| compound | symmetry | functional | calculated band gap [eV] |
|---|---|---|---|
| orthorhombic cesium zirconate | Cmcm, No. 63 | DFT-HSE06 | 5.42 |